Simulation summary

DFT-r2SCAN run on CoGeIrMn (space group P4₂/mmc) finished: magnetic moment = 1.25 μ_B/atom
DFT-r2SCAN run on MnNi₄Sn (space group F-43m) finished: ΔHf = -0.10 eV per atom
PET-OMAD-S (machine-learned potential) run on CaF2-type nickel disilicide, under 8 GPa (remark: without LO-TO splitting) finished: top zone-centre optical mode = 348 cm-1
CHGNet 0.3.0+D3(BJ) (machine-learned potential) run on tetradymite-type Sb₂SeTe₂ (space group R-3m), freestanding sheet, 3 monolayers finished: cleaving energy = 0.39 J m⁻²
PET-OMAD-S (machine-learned potential) run on AlAsGaP (space group P3m1) finished: volume = 21.5 Å³/atom
r2SCAN+rVV10 run on I₃SbSe₂Sn₂ (space group Cmc2₁) finished: crystallographic density Dx = 5.42 g/cm³, energy above the convex hull of competing phases = 65 meV/atom, E_coh = 2.82 eV per atom
r2SCAN+U run on ramsdellite MnO2 (space group Pnma) finished: energetic preference for ferromagnetism over the lowest-lying alternative ordering = -25 meV per magnetic atom
DFT (LDA) run on B₂NP (space group P-4m2) finished: volume = 8.4 Å³/atom
r2SCAN+rVV10 run on I₃InTl₂ (space group Cmmm) finished: me* = 0.39 m0
DFT-PBEsol run on antifluorite lithium sulfide finished: VRH shear modulus G = 33.69 GPa, Hill-averaged Young's modulus = 80.00 GPa, elastic tensor component C11 = 86.41 GPa, elastic tensor component C12 = 20.78 GPa, elastic tensor component C44 = 34.28 GPa, polycrystalline Poisson's ratio ν (Hill average) = 0.187
DFT-r2SCAN run on Ti₂O₃(OH)₂·2H₂O (space group P-1) finished: volume = 8.9 Å³/atom
DFT-r2SCAN run on ordered Sc₀.₅In₀.₅N (space group P4/mmm), sheared by +2.4% between the [001] and [110] axes finished: strain energy = 3.113 meV/atom, shear stress σs = 3.380 GPa
SevenNet-0 (machine-learned potential) run on HfO₆Sn₂Ti (space group Pmm2) finished: volume = 14.0 Å³/atom
DFT-r2SCAN run on CsGa₂InRb (space group I4/mmm) finished: energy above the convex hull of competing phases = 13 meV/atom
DFT-r2SCAN run on Cs₅MnO₄ (space group P-1) finished: crystallographic density Dx = 4.53 g/cm³, E_coh = 3.25 eV per atom
DFT-r2SCAN run on PtS (space group P42/mmc), -1.5% biaxial strain in the (001) plane finished: (001) out-of-plane strain = 1.216 %